{"compound": "Zr16TlPbC8Te6", "space_group": "Amm2, orthorhombic", "method": "DFT (PBEsol)", "volume of the conventional unit cell (Z = 2) [Å³]": 1135, "volume per atom [Å³]": 17.74}
{"compound": "YPd4Au7", "space_group": "P-1", "method": "DFT (r2SCAN)", "volume of the conventional unit cell [Å³]": 206.9, "number of formula units Z": 1}
{"compound": "Mo3Ir", "space_group": "Pm-3n", "method": "TPSS", "volume of the conventional unit cell (Z = 2) [Å³]": 123.1, "volume per atom [Å³]": 15.39}
{"compound": "RhCo2Sn", "space_group": "P4/mmm, tetragonal", "method": "DFT (PBEsol)", "volume of the conventional unit cell (Z = 1) [Å³]": 53.76, "volume per atom [Å³]": 13.44}
{"compound": "K2AgGaF6", "space_group": "Fm-3m, cubic", "method": "PET-OMat-S+D3(BJ) (machine-learned potential)", "volume of the conventional unit cell (Z = 4) [Å³]": 635.9, "volume per atom [Å³]": 15.90}
{"compound": "calcite CaCO3", "space_group": "R-3c", "method": "DFT (r2SCAN)", "volume of the conventional unit cell (hexagonal axes) [Å³]": 367.8, "number of formula units Z": 6}
{"compound": "Ti3Ga", "space_group": "I4/mmm", "method": "DFT (r2SCAN)", "volume of the conventional unit cell (Z = 2) [Å³]": 130.5, "volume per atom [Å³]": 16.31}
{"compound": "SrMgSn", "space_group": "Pnma, orthorhombic", "method": "DFT-LDA", "volume of the conventional unit cell [Å³]": 334.1, "number of formula units Z": 4}
{"compound": "Li2Mo3S4", "space_group": "R-3, rhombohedral", "method": "DFT (r2SCAN)", "volume of the conventional unit cell (hexagonal axes, 54 atoms) [Å³]": 896.4, "volume per atom [Å³]": 16.60}
{"compound": "HfZrC2", "space_group": "P4/nmm, tetragonal", "method": "DFT (r2SCAN)", "volume of the conventional unit cell [Å³]": 102.3, "number of formula units Z": 2}
{"compound": "Th3TlC2", "space_group": "P63/mmc", "method": "DFT (PBEsol)", "volume of the conventional unit cell [Å³]": 271.9, "number of atoms in the cell": 12}
{"compound": "TaIr2In", "space_group": "I4/mmm", "method": "r2SCAN+SOC", "volume of the conventional unit cell [Å³]": 129.6, "number of atoms in the cell": 8, "volume per atom [Å³]": 16.20}
{"compound": "SrNd2Al2O7", "space_group": "I4/mmm, tetragonal", "method": "hybrid DFT (HSE06)", "volume of the conventional unit cell [Å³]": 279.1, "number of atoms in the cell": 24}
{"compound": "ScOH", "space_group": "Fddd", "method": "r2SCAN+rVV10", "volume of the conventional unit cell (48 atoms) [Å³]": 533.3, "volume per atom [Å³]": 11.11}
{"compound": "TaAs", "space_group": "Fm-3m", "method": "SOGGA11", "volume of the conventional unit cell [Å³]": 149.3, "number of formula units Z": 4}
{"compound": "NH4GaBr2", "space_group": "P1, triclinic", "method": "DFT (r2SCAN)", "volume of the conventional unit cell (8 atoms) [Å³]": 135.1}
{"compound": "Na6Li6Mg", "space_group": "P6/mmm, hexagonal", "method": "DFT (r2SCAN)", "volume of the conventional unit cell (13 atoms) [Å³]": 373.0}
{"compound": "Sc4PAsBi2", "space_group": "P2/m", "method": "OFR2", "volume of the conventional unit cell [Å³]": 180.6, "number of formula units Z": 1}
{"compound": "Cu2AgIn", "space_group": "P4/mmm", "method": "WC", "volume of the conventional unit cell [Å³]": 61.01, "number of formula units Z": 1}
{"compound": "SrSc2NbO6", "space_group": "R32, rhombohedral", "method": "MACE-MPA-0 (machine-learned potential)", "volume of the conventional unit cell (hexagonal axes, 30 atoms) [Å³]": 392.3}
{"compound": "Cs2BaPb2Te4", "space_group": "C2/m, monoclinic", "method": "DFT (PBEsol)", "volume of the conventional unit cell [Å³]": 762.7, "number of formula units Z": 2}
{"compound": "La6CoNi2", "space_group": "P2_1/c, monoclinic", "method": "DFT (r2SCAN)", "volume of the conventional unit cell (Z = 2) [Å³]": 519.7}
{"compound": "NdMnAl9", "space_group": "P6_3/mmc, hexagonal", "method": "DFT (PBE)", "volume of the conventional unit cell (22 atoms) [Å³]": 391.8, "volume per atom [Å³]": 17.81}
{"compound": "Ca5Pt2", "space_group": "C2/c, monoclinic", "method": "DFT (r2SCAN)", "volume of the conventional unit cell (28 atoms) [Å³]": 813.1}
{"compound": "carbon diselenide", "space_group": "Cmce, orthorhombic", "method": "rev-vdW-DF2", "volume of the conventional unit cell (12 atoms) [Å³]": 337.8}
{"compound": "K4SeTe", "space_group": "R-3m", "method": "MACE-MPA-0 (machine-learned potential)", "volume of the conventional unit cell (hexagonal axes) [Å³]": 764.3, "number of atoms in the cell": 18}
{"compound": "Sc2V2O7", "space_group": "Fd-3m, cubic", "method": "DFT (r2SCAN)", "volume of the conventional unit cell (88 atoms) [Å³]": 909.0, "volume per atom [Å³]": 10.33}
{"compound": "GeSeS", "space_group": "P4/mbm, tetragonal", "method": "DFT (r2SCAN)", "volume of the conventional unit cell (12 atoms) [Å³]": 251.6}
{"compound": "TaWAl2", "space_group": "Pm, monoclinic", "method": "DFT (PBEsol)", "volume of the conventional unit cell [Å³]": 62.72, "number of formula units Z": 1, "volume per atom [Å³]": 15.68}
{"compound": "MgBe4Al2Ge2N8", "space_group": "P2/c", "method": "DFT (r2SCAN)", "volume of the conventional unit cell (Z = 2) [Å³]": 321.0}
{"compound": "ScKTe2", "space_group": "P-42_1m, tetragonal", "method": "PET-OMAD-S (machine-learned potential)", "volume of the conventional unit cell (8 atoms) [Å³]": 260.6}
{"compound": "SnSi4C5", "space_group": "R3m, rhombohedral", "method": "PET-OMAD-S (machine-learned potential)", "volume of the conventional unit cell (hexagonal axes) [Å³]": 342.1, "number of formula units Z": 3, "volume per atom [Å³]": 11.40}